{"formula": "O (solid)", "source": "measured", "heat of fusion [eV/atom]": 0.002307}